Calculated properties

1. BaY2O4 (space group Pnma), holes: HSE06 with spin–orbit coupling thermoelectric power (TEP) at room temperature with doping of 1e+18 per cubic centimetre 674 uV/K, thermoelectric power (TEP) at room temperature with doping of 1e+19 per cubic centimetre 476 uV/K, thermoelectric power (TEP) at room temperature with doping of 1e+20 per cubic centimetre 283 uV/K, thermoelectric power (TEP) at room temperature with doping of 1e+21 per cubic centimetre 112 uV/K
2. Na₅WO₄N (space group Cmc2₁, no. 36), hole carriers: r2SCAN with spin–orbit coupling (remark: The holes are so heavy that they may hop rather than move in bands, which the calculation assumes) thermoelectric power (TEP) at room temperature with doping of 1e+18 per cubic centimetre 790 uV/K, thermoelectric power (TEP) at room temperature with doping of 1e+19 per cubic centimetre 592 uV/K, thermoelectric power (TEP) at room temperature with doping of 1e+20 per cubic centimetre 394 uV/K, thermoelectric power (TEP) at room temperature with doping of 1e+21 per cubic centimetre 200 uV/K